[r²SCAN] Eu4Re6O19 (I23): energy above hull = 0.0 meV/atom, cohesive energy = 6.01 eV/atom, states at Fermi level = 0.79 per eV per atom, unenhanced Sommerfeld coefficient = 53.7 mJ/(mol K²), density = 9.07 g/cm³, formation energy with spin-orbit coupling = -2.278 eV/atom
[r²SCAN] TiNbCu (P21/m, #11): energy above hull = 74 meV/atom, cohesive energy = 5.02 eV/atom, states at Fermi level = 0.74 per eV per atom, unenhanced Sommerfeld coefficient = 5.25 mJ/(mol K²), density = 7.29 g/cm³
[r²SCAN] Hf2GaGe3 (Amm2, #38): energy above hull = 0.0 meV/atom, cohesive energy = 5.04 eV/atom, states at Fermi level = 0.23 per eV per atom, unenhanced Sommerfeld coefficient = 3.24 mJ/(mol K²), density = 10.12 g/cm³, formation energy with spin-orbit coupling = -0.509 eV/atom
[r²SCAN+rVV10] YTe (P4/nmm, #129): energy above hull = 24 meV/atom, cohesive energy = 4.98 eV/atom, states at Fermi level = 0.48 per eV per atom, unenhanced Sommerfeld coefficient = 2.28 mJ/(mol K²), density = 6.24 g/cm³, formation energy with spin-orbit coupling = -1.545 eV/atom
[r²SCAN] TaRuIrPt (Pmmm, #47): energy above hull = 1 meV/atom, cohesive energy = 7.41 eV/atom, states at Fermi level = 0.36 per eV per atom, unenhanced Sommerfeld coefficient = 3.40 mJ/(mol K²), density = 18.7 g/cm³, formation energy with spin-orbit coupling = -0.648 eV/atom
[r²SCAN] Nb3Cu2 (I4/mmm, #139): energy above hull = 48 meV/atom, cohesive energy = 5.38 eV/atom, states at Fermi level = 0.61 per eV per atom, unenhanced Sommerfeld coefficient = 7.15 mJ/(mol K²), density = 8.61 g/cm³
[r²SCAN] Ca4Al5Si6 (Cmc21, #36): energy above hull = 56 meV/atom, cohesive energy = 3.97 eV/atom, states at Fermi level = 0.20 per eV per atom, unenhanced Sommerfeld coefficient = 6.9 mJ/(mol K²), density = 2.46 g/cm³
[r²SCAN] VMoPt6 (C2/m, #12): energy above hull = 11 meV/atom, cohesive energy = 5.96 eV/atom, states at Fermi level = 0.53 per eV per atom, unenhanced Sommerfeld coefficient = 10.00 mJ/(mol K²), density = 18.22 g/cm³, formation energy with spin-orbit coupling = -0.392 eV/atom
[r²SCAN+rVV10] BiSn4S7 (Cm, #8): energy above hull = 54 meV/atom, cohesive energy = 3.62 eV/atom, states at Fermi level = 0.33 per eV per atom, unenhanced Sommerfeld coefficient = 9.2 mJ/(mol K²), density = 5.18 g/cm³, formation energy with spin-orbit coupling = -0.424 eV/atom
[r²SCAN] Pt2Cu9Au (P4/mmm, #123): energy above hull = 0.0 meV/atom, cohesive energy = 4.28 eV/atom, states at Fermi level = 0.26 per eV per atom, unenhanced Sommerfeld coefficient = 7.4 mJ/(mol K²), density = 12.67 g/cm³, formation energy with spin-orbit coupling = -0.124 eV/atom
[r²SCAN] EuAg2Zn3 (P6/mmm, #191): energy above hull = 1 meV/atom, cohesive energy = 2.30 eV/atom, states at Fermi level = 0.55 per eV per atom, unenhanced Sommerfeld coefficient = 7.80 mJ/(mol K²), density = 8.22 g/cm³
[r²SCAN] Ba2MgAl7 (P-4m2): energy above hull = 0.0 meV/atom, cohesive energy = 3.35 eV/atom, states at Fermi level = 0.23 per eV per atom, unenhanced Sommerfeld coefficient = 5.5 mJ/(mol K²), density = 3.33 g/cm³
[r²SCAN] Sc3Pd2Al9 (Immm, #71): energy above hull = 58 meV/atom, cohesive energy = 4.35 eV/atom, states at Fermi level = 0.41 per eV per atom, unenhanced Sommerfeld coefficient = 13.6 mJ/(mol K²), density = 4.08 g/cm³
[r²SCAN] Ba2Pd6AuSb (C2/m): energy above hull = 42 meV/atom, cohesive energy = 4.05 eV/atom, states at Fermi level = 0.33 per eV per atom, unenhanced Sommerfeld coefficient = 7.8 mJ/(mol K²), density = 8.81 g/cm³, formation energy with spin-orbit coupling = -0.586 eV/atom
[r²SCAN] Ba8IrIn2 (C2/m, #12): energy above hull = 62 meV/atom, cohesive energy = 2.84 eV/atom, states at Fermi level = 0.74 per eV per atom, unenhanced Sommerfeld coefficient = 19.2 mJ/(mol K²), density = 5.36 g/cm³, formation energy with spin-orbit coupling = -0.268 eV/atom
[r²SCAN] ScCo3B2 (P6/mmm, #191): energy above hull = 7 meV/atom, cohesive energy = 5.56 eV/atom, states at Fermi level = 0.33 per eV per atom, unenhanced Sommerfeld coefficient = 4.62 mJ/(mol K²), density = 6.67 g/cm³
[r²SCAN] Ti9In3O2 (C2, #5): energy above hull = 37 meV/atom, cohesive energy = 4.90 eV/atom, states at Fermi level = 0.51 per eV per atom, unenhanced Sommerfeld coefficient = 16.8 mJ/(mol K²), density = 6.10 g/cm³
[r²SCAN+rVV10] InSnSb (P63mc, #186): energy above hull = 125 meV/atom, cohesive energy = 2.98 eV/atom, states at Fermi level = 0.36 per eV per atom, unenhanced Sommerfeld coefficient = 2.52 mJ/(mol K²), density = 6.75 g/cm³, formation energy with spin-orbit coupling = -0.008 eV/atom
[r²SCAN] SrEuCd2Pb2 (P3m1, #156): energy above hull = 2 meV/atom, cohesive energy = 2.52 eV/atom, states at Fermi level = 0.11 per eV per atom, unenhanced Sommerfeld coefficient = 1.56 mJ/(mol K²), density = 8.16 g/cm³, formation energy with spin-orbit coupling = -0.578 eV/atom
[r²SCAN] Fe2Pd6Ga (Fmmm, #69): energy above hull = 25 meV/atom, cohesive energy = 4.38 eV/atom, states at Fermi level = 0.49 per eV per atom, unenhanced Sommerfeld coefficient = 10.35 mJ/(mol K²), density = 10.51 g/cm³
[r²SCAN] MnP-type PdGe: energy above hull = 0.0 meV/atom, cohesive energy = 4.41 eV/atom, states at Fermi level = 0.26 per eV per atom, unenhanced Sommerfeld coefficient = 1.22 mJ/(mol K²), density = 9.21 g/cm³
[r²SCAN] Zr4MnCu3 (P4/mmm, #123): energy above hull = 60 meV/atom, cohesive energy = 4.81 eV/atom, states at Fermi level = 0.61 per eV per atom, unenhanced Sommerfeld coefficient = 11.60 mJ/(mol K²), density = 7.14 g/cm³
[r²SCAN] BaAu4Ga (C2/m, #12): energy above hull = 60 meV/atom, cohesive energy = 3.59 eV/atom, states at Fermi level = 0.35 per eV per atom, unenhanced Sommerfeld coefficient = 4.92 mJ/(mol K²), density = 12.26 g/cm³, formation energy with spin-orbit coupling = -0.494 eV/atom
[r²SCAN] FeCoAlSi (F-43m, #216): energy above hull = 20 meV/atom, cohesive energy = 4.81 eV/atom, states at Fermi level = 0.21 per eV per atom, unenhanced Sommerfeld coefficient = 2.00 mJ/(mol K²), density = 6.60 g/cm³